Calculated properties

(110)-oriented ZrPbF$_6$ surface [No. 67], terminated by 2 F, with F beneath / r2SCAN / azimuthally averaged tensile surface stress 1.1 N/m
Ag$_2$SrBaS$_2$F$_2$ [No. 99], conduction-band electrons / HSE06 + SOC / maximum power factor divided by relaxation time at 300 K 2.5 ×10¹⁰ W/(m K² s) / maximum power factor divided by relaxation time at 600 K 6.7 ×10¹⁰ W/(m K² s) / maximum power factor divided by relaxation time at 900 K 11 ×10¹⁰ W/(m K² s)
NbZr$_4$N$_4$ [No. 87] / vdW-DF-cx (remark: doubtful: it includes the strain energy of another functional's geometry) / enthalpy of formation -1.92 eV per atom
Ir$_2$SrSb$_2$ [No. 12] / r2SCAN / unscreened Drude plasma energy 3.77 eV / minimum unscreened plasma energy over polarizations 3.07 eV / lowest-energy plasmon 15.74 eV / opaque-surface solar absorptance α$_{sol}$ 54 % / luminous transmittance of a 10 nm thick film 29 % / width of the photon-energy range with hyperbolic dispersion 0.00 eV
ZnHgF$_5$ [No. 15] / r2SCAN / CIELAB lightness L* 59 / a* value -10 / color parameter b* 6 / C* 12
MoTa$_2$Sr$_3$O$_9$ [No. 164] / r2SCAN+U / DOS(E$_F$) (with SOC) 0.13 per eV per atom
Ta$_3$CN$_2$ [No. 8] / SOGGA11 / average volume per atom 11.1 Å³/atom
AuNiNbTi [No. 99] / r2SCAN / average interband ε₂ between 800 and 2500 nm 30
CaScO$_5$As [No. 15], conduction-band electrons / r2SCAN + SOC / Seebeck coefficient at 900 K and a carrier concentration of 1e+18 cm⁻³ -554 μV/K / Seebeck coefficient at 900 K and a carrier concentration of 1e+19 cm⁻³ -358 μV/K / Seebeck coefficient at 900 K and a carrier concentration of 1e+20 cm⁻³ -173 μV/K
Sr$_3$GeTe$_4$ [No. 31] / r2SCAN+rVV10 / vibrational Helmholtz free energy at 50 K 16 meV per atom / vibrational Helmholtz free energy at 100 K 8 meV per atom / vibrational Helmholtz free energy at 200 K -23 meV per atom / vibrational Helmholtz free energy at 298 K -65 meV per atom / vibrational Helmholtz free energy at 600 K -241 meV per atom / vibrational Helmholtz free energy at 1000 K -535 meV per atom
Rb$_4$Se$_3$S [No. 156] / PBEsol / hole effective mass (harmonic mean over directions) 0.924 m_0 / G$_H$ 8.15 GPa / aggregate Young's modulus Y (VRH) 20.53 GPa / single-crystal elastic constant C11 32.98 GPa / single-crystal elastic constant C12 17.19 GPa
WV$_6$Ge [No. 38] / PBEsol / mean density of states in a window of roughly ±0.4 eV centred on E$_F$ 1.002 states/eV per atom
GaFeTa$_6$ [No. 200] / r2SCAN / calculated E$_g$ 0.00 eV
MgAgSn [I4/mmm] / r2SCAN / V$_{zz}$(Sn) -4.33 ×10²¹ V/m² / tin electric field gradient (EFG) asymmetry parameter 0.00
Pu$_2$LiNa$_3$S$_6$ [No. 12] / HSE06 / calculated E$_g$ 1.57 eV
Al$_4$Ni$_5$Mn [No. 123] / r2SCAN / ρλ along the worst axis 10.2 ×10⁻¹⁶ Ω m² / current spin polarization 23 %